Calculated properties

As1 Ge1 Sb1 Se5 (No. 2) by r2SCAN+rVV10 -> ρ 5.12 g/cm^3, signed distance to the hull of all other phases (positive above) 6 meV/atom, E_coh 3.17 eV atom⁻¹